Zn4SeS3 (P-43m); PET-OMAD-S (machine-learned potential); conventional cell volume: 159.8 Å³; number of formula units Z: 1
cubic SrZrO3 (Pm-3m); PBE; conventional cell volume (Z = 1): 72.30 Å³
Li4Mn3Ti5O16 (Cm); r²SCAN+U; conventional cell volume: 580.2 Å³; number of atoms in the cell: 56
CuAl4GaO8 (R3m); PBEsol; conventional cell volume (hexagonal axes, Z = 3): 397.3 Å³
Sn2Si4C5Ge (Pm); r²SCAN; conventional cell volume: 158.9 Å³; number of formula units Z: 1
Bi2CdTe4 (R-3m); optB86b-vdW; conventional cell volume (hexagonal axes, 21 atoms): 685.9 Å³; volume per atom: 32.66 Å³
GeSi5 (C2/m); LDA; conventional cell volume (Z = 4): 477.7 Å³; volume per atom: 19.90 Å³
CoIrO4 (Cmmm); r²SCAN; conventional cell volume (12 atoms): 115.2 Å³